When cubic NbTa (Pm-3m) is calculated with rVV10, the cell volume V is 37.24 Å³ and the number of atoms in the cell is 2. We ran r2SCAN+rVV10 on trigonal VTiMoS6 (P3m1) and found that its cell volume V (Z = 1) is 164.3 Å³ and its volume per atom is 18.25 Å³. We ran r2SCAN on tetragonal AlW4Mo5 (P4/mmm) and found that its cell volume V is 157.2 Å³, its number of formula units Z is 1 and its volume per atom is 15.72 Å³. When orthorhombic TiWO5 (Pmn2_1) is calculated with PET-OMat-S (machine-learned potential), the cell volume V (14 atoms) is 190.1 Å³. We ran HSE06+D3 on MoSe7F48 (R-3) and found that its cell volume V (hexagonal axes) is 2466 Å³ and its number of atoms in the cell is 168. We ran r2SCAN+U+rVV10 on Na2MnF5 (P-1) and found that its cell volume V (16 atoms) is 200.6 Å³. We ran LAK on monoclinic Li4SnPbS4Se2 (Cm) and found that its cell volume V is 584.3 Å³ and its number of atoms in the cell is 24. When CuPt-ordered GaAlAs2 (R3m) is calculated with PET-OMAD-S+D3(BJ) (machine-learned potential), the cell volume V (hexagonal axes, 12 atoms) is 265.7 Å³. When monoclinic scandium aluminate (ScAlO3) (C2/m) is calculated with r2SCAN+rVV10, the cell volume V is 223.0 Å³ and the number of formula units Z is 4. We ran SevenNet-0 (machine-learned potential) on tetragonal CaIrAl6 (P4/mmm) and found that its cell volume V (Z = 1) is 156.4 Å³ and its volume per atom is 19.54 Å³. When tetragonal Sn2GeSiAs4 (I-42m) is calculated with HSE06, the cell volume V is 404.7 Å³ and the number of formula units Z is 2. When Pd2CuAg5 (P4/mmm) is calculated with r2SCAN, the cell volume V is 127.5 Å³ and the number of formula units Z is 1. We ran r2SCAN on hexagonal CaCuBi (P6_3/mmc) and found that its cell volume V (Z = 2) is 148.7 Å³ and its volume per atom is 24.79 Å³. We ran LDA on Nb3Se5Cl7 (P21/m) and found that its cell volume V is 695.1 Å³ and its number of formula units Z is 2. We ran r2SCAN on orthorhombic LaMg4Ga2 (Cmmm) and found that its cell volume V (Z = 2) is 320.0 Å³ and its volume per atom is 22.86 Å³. We ran PET-MAD-S 1.6 (machine-learned potential) on monoclinic In2Ga3As5 (C2) and found that its cell volume V is 499.0 Å³ and its number of atoms in the cell is 20. We ran r2SCAN on tetragonal Mg4GeSe5 (I4/m) and found that its cell volume V is 419.6 Å³, its number of atoms in the cell is 20 and its volume per atom is 20.98 Å³. When triclinic Be2Sn3Se3S3Cl4 (P-1) is calculated with r2SCAN, the cell volume V (60 atoms) is 1681 Å³. When monoclinic CuPSe4 (C2/c) is calculated with r2SCAN, the cell volume V (Z = 4) is 709.0 Å³. We ran r2SCAN on Mn3CoRu2As3 (Amm2) and found that its cell volume V (Z = 2) is 255.4 Å³. When tetragonal ScMn4C3 (P4/mmm) is calculated with r2SCAN, the cell volume V (Z = 1) is 82.56 Å³. When MgCdZn2O4 (P3m1) is calculated with PBE, the cell volume V (16 atoms) is 214.7 Å³. We ran HSE06 on Y2Pt2O7 (Imma) and found that its cell volume V is 521.0 Å³, its number of formula units Z is 4 and its volume per atom is 11.84 Å³. When HfZrCS (R3m) is calculated with vdW-DF-cx, the cell volume V (hexagonal axes, Z = 3) is 178.4 Å³ and the volume per atom is 14.87 Å³. We ran r2SCAN on LiSr2Nb3O10 (I-4m2) and found that its cell volume V (Z = 2) is 428.2 Å³. We ran PBE on orthorhombic magnesium dititanate (MgTi2O5) (Pmmn) and found that its cell volume V is 200.3 Å³, its number of formula units Z is 2 and its volume per atom is 12.52 Å³. When trigonal In2NiAu3Sn3 (P3m1) is calculated with r2SCAN, the cell volume V (Z = 1) is 203.9 Å³. We ran r2SCAN on cubic LiAlGe (F-43m) and found that its cell volume V is 212.6 Å³, its number of formula units Z is 4 and its volume per atom is 17.72 Å³. We ran PBEsol on HfZrC2 (P4/mmm) and found that its cell volume V (4 atoms) is 49.88 Å³. We ran r2SCAN on rhombohedral SrIn2PbCl6 (R3) and found that its cell volume V (hexagonal axes, Z = 3) is 1010 Å³. When RuRhAu2 (F222) is calculated with r2SCAN, the cell volume V is 246.9 Å³, the number of formula units Z is 4 and the volume per atom is 15.43 Å³. When LaRuSi3 (I4mm) is calculated with LDA, the cell volume V (Z = 2) is 175.1 Å³.